r²SCAN gives Br3 I1 Mo1 (space group C2/m) an average on-site plus induced spin moment μs per Mo of 1.99 Bohr magnetons. r²SCAN predicts that CoMnAlO4 (space group P4122) has an average on-site plus induced spin moment μs per Mn of 4.97 Bohr magnetons. r2SCAN+U gives BiSnMoO6 (space group P42nm) an average on-site plus induced spin moment μs per Mo of 1 Bohr magnetons. r²SCAN predicts that Mo1 P1 Ru1 (space group P-62m) has an average on-site plus induced spin moment μs per Mo of 0.59 Bohr magnetons. r2SCAN+U predicts that Cu2 H1 K3 O14 P4 (space group P-1) has an average on-site plus induced spin moment μs per Cu of 1 Bohr magnetons. r²SCAN gives A15 Nb3Au an average on-site plus induced spin moment μs per Nb of 0.23 Bohr magnetons. r2SCAN+U predicts that NiTiTaO6 (space group P42nm) has an average on-site plus induced spin moment μs per Ni of 1 Bohr magnetons. r2SCAN+U predicts that Cl2 F5 K3 Mn2 (space group I4/mmm) has an average on-site plus induced spin moment μs per Mn of 5 Bohr magnetons.